Task: estimate the r2SCAN+rVV10 result for rhombohedral La8Sb3Te4S (space group R-3m).
Answer: centroid of the occupied S 3p PDOS (EF = 0) -4.49 eV

Task: estimate the r²SCAN result for orthorhombic Cu3SbSe4 (space group Pmn21).
Answer: centroid of the occupied Se 4p PDOS (EF = 0) -3.92 eV

Q: What does r2SCAN+rVV10 give for tetragonal La4SiTe3 (space group I4/mmm)?
A: The centroid of the occupied Te 5s PDOS (EF = 0) is -12.08 eV, the 5p orbital population per Te atom (occupied states) is 4.4 and the centroid of the occupied Te 5p PDOS (EF = 0) is -3.83 eV.

Task: estimate the r2SCAN+U+rVV10 result for KTl3Mn2Cl9 (space group P-3m1).
Answer: centroid of the occupied Mn 3d PDOS (EF = 0) -3.69 eV, 3p orbital population per Cl atom (occupied states) 5.5 and centroid of the occupied Cl 3p PDOS (EF = 0) -2.45 eV

Q: What does r²SCAN give for K2Mn2US6 (space group C2/m)?
A: The centroid of the occupied U 5f PDOS (EF = 0) is -1.35 eV, the 3p orbital population per S atom (occupied states) is 4.8 and the centroid of the occupied S 3p PDOS (EF = 0) is -2.90 eV.

Q: What does r²SCAN give for Y4GeSe2S (space group P2/m)?
A: The centroid of the occupied Se 4p PDOS (EF = 0) is -4.83 eV, the 3p orbital population per S atom (occupied states) is 4.7 and the centroid of the occupied S 3p PDOS (EF = 0) is -5.35 eV.

Q: What does r²SCAN give for tetragonal EuRu2GeAs (space group I4mm)?
A: The centroid of the occupied As 4p PDOS (EF = 0) is -4.39 eV.

Q: What does r2SCAN+rVV10 give for triclinic Ag2PTeSe4 (space group P1)?
A: The centroid of the occupied Te 5p PDOS (EF = 0) is -4.05 eV, the 4p orbital population per Se atom (occupied states) is 4.5 and the centroid of the occupied Se 4p PDOS (EF = 0) is -3.33 eV.

Task: estimate the r²SCAN result for monoclinic indium rhodium telluride InRh3Te5 (space group P2/m).
Answer: centroid of the occupied Te 5s PDOS (EF = 0) -12.26 eV, 5p orbital population per Te atom (occupied states) 4.0 and centroid of the occupied Te 5p PDOS (EF = 0) -4.11 eV

Q: What does r2SCAN+rVV10 give for InTe (space group P4/m)?
A: The centroid of the occupied Te 5p PDOS (EF = 0) is -3.17 eV.

Task: estimate the r²SCAN result for HoNi4As2 (space group P42/mnm).
Answer: centroid of the occupied As 4p PDOS (EF = 0) -4.84 eV

Q: What does r2SCAN+rVV10 give for rhombohedral La8GeAs3Se4 (space group R-3m)?
A: The centroid of the occupied Ge 4p PDOS (EF = 0) is -1.39 eV, the 4s orbital population per As atom (occupied states) is 1.5, the centroid of the occupied As 4s PDOS (EF = 0) is -10.51 eV, the 4p orbital population per As atom (occupied states) is 3.8, the centroid of the occupied As 4p PDOS (EF = 0) is -2.52 eV and the 4p orbital population per Se atom (occupied states) is 4.5.

Task: estimate the r2SCAN+rVV10 result for rhombohedral scandium gallium telluride ScGaTe2 (space group R-3m).
Answer: centroid of the occupied Te 5s PDOS (EF = 0) -12.03 eV, 5p orbital population per Te atom (occupied states) 4.5 and centroid of the occupied Te 5p PDOS (EF = 0) -3.55 eV

Task: estimate the r²SCAN result for EuCuAs (space group P63/mmc).
Answer: centroid of the occupied As 4s PDOS (EF = 0) -11.45 eV, 4p orbital population per As atom (occupied states) 4.0 and centroid of the occupied As 4p PDOS (EF = 0) -3.31 eV

Task: estimate the r²SCAN result for hexagonal uranium copper antimonide U3Cu2Sb3 (space group P63/mmc).
Answer: centroid of the occupied Sb 5s PDOS (EF = 0) -9.81 eV, 5p orbital population per Sb atom (occupied states) 3.6 and centroid of the occupied Sb 5p PDOS (EF = 0) -2.99 eV

Q: What does r2SCAN+rVV10 give for monoclinic potassium cerium mercury selenide K3Ce3HgSe8 (space group C2/m)?
A: The centroid of the occupied Hg 5d PDOS (EF = 0) is -6.53 eV, the 4p orbital population per Se atom (occupied states) is 4.7 and the centroid of the occupied Se 4p PDOS (EF = 0) is -2.03 eV.

Q: What does r²SCAN give for La4Ge2C (space group Cmce)?
A: The centroid of the occupied Ge 4p PDOS (EF = 0) is -1.28 eV, the 2p orbital population per C atom (occupied states) is 3.1 and the centroid of the occupied C 2p PDOS (EF = 0) is -1.58 eV.

Q: What does r2SCAN+rVV10 give for monoclinic La6AsP3Se2 (space group C2/m)?
A: The centroid of the occupied As 4p PDOS (EF = 0) is -2.27 eV, the 3p orbital population per P atom (occupied states) is 3.8, the centroid of the occupied P 3p PDOS (EF = 0) is -2.50 eV, the 4p orbital population per Se atom (occupied states) is 4.5 and the centroid of the occupied Se 4p PDOS (EF = 0) is -4.02 eV.

Task: estimate the r2SCAN+rVV10 result for cubic aluminum chromium telluride AlCr2Te4 (space group Fd-3m).
Answer: centroid of the occupied Te 5p PDOS (EF = 0) -3.49 eV

Q: What does r²SCAN give for tetragonal LaNi2GeP (space group P4/nmm)?
A: The centroid of the occupied Ge 4s PDOS (EF = 0) is -8.94 eV, the 4p orbital population per Ge atom (occupied states) is 2.9, the centroid of the occupied Ge 4p PDOS (EF = 0) is -3.64 eV, the 3p orbital population per P atom (occupied states) is 3.8 and the centroid of the occupied P 3p PDOS (EF = 0) is -4.15 eV.

Q: What does r2SCAN+rVV10 give for tetragonal lead yttrium telluride PbY5Te4 (space group I4/m)?
A: The centroid of the occupied Te 5s PDOS (EF = 0) is -12.89 eV, the 5p orbital population per Te atom (occupied states) is 4.5 and the centroid of the occupied Te 5p PDOS (EF = 0) is -4.58 eV.

Q: What does r2SCAN+rVV10 give for NaCuPuTeSe2 (space group P21/m)?
A: The centroid of the occupied Te 5s PDOS (EF = 0) is -10.94 eV, the 5p orbital population per Te atom (occupied states) is 4.5, the centroid of the occupied Te 5p PDOS (EF = 0) is -2.37 eV, the 4p orbital population per Se atom (occupied states) is 4.6 and the centroid of the occupied Se 4p PDOS (EF = 0) is -2.59 eV.

Task: estimate the r2SCAN+rVV10 result for Li2ZrGeTe4 (space group P2/m).
Answer: centroid of the occupied Te 5s PDOS (EF = 0) -11.28 eV, 5p orbital population per Te atom (occupied states) 4.6 and centroid of the occupied Te 5p PDOS (EF = 0) -2.75 eV

Task: estimate the r2SCAN+rVV10 result for orthorhombic barium gold neptunium sulfide Ba2AuNpS5 (space group Cmc21).
Answer: centroid of the occupied Np 5f PDOS (EF = 0) -1.16 eV, 3p orbital population per S atom (occupied states) 4.8 and centroid of the occupied S 3p PDOS (EF = 0) -2.36 eV

Task: estimate the r²SCAN result for Bi7Cu4S12 (space group C2/m).
Answer: centroid of the occupied S 3p PDOS (EF = 0) -4.42 eV

Q: What does r²SCAN give for trigonal yttrium bismuth sulfide Y3BiS2 (space group P-3m1)?
A: The centroid of the occupied S 3p PDOS (EF = 0) is -5.52 eV.

Task: estimate the r2SCAN+rVV10 result for orthorhombic KAgCmTe3 (space group Cmcm).
Answer: centre of gravity of the filled curium 5f states with respect to the Fermi energy -2.96 eV, 5s orbital population per Te atom (occupied states) 1.8, centroid of the occupied Te 5s PDOS (EF = 0) -10.29 eV, 5p orbital population per Te atom (occupied states) 4.6 and centroid of the occupied Te 5p PDOS (EF = 0) -1.65 eV

Task: estimate the r2SCAN+rVV10 result for RhGeTe4 (space group C2/m).
Answer: centroid of the occupied Te 5s PDOS (EF = 0) -11.42 eV, 5p orbital population per Te atom (occupied states) 4.1 and centroid of the occupied Te 5p PDOS (EF = 0) -3.16 eV

Task: estimate the r²SCAN result for tetragonal lanthanum cobalt arsenide LaCo2As2 (space group P4/nmm).
Answer: centroid of the occupied As 4s PDOS (EF = 0) -11.62 eV, 4p orbital population per As atom (occupied states) 3.6 and centroid of the occupied As 4p PDOS (EF = 0) -4.04 eV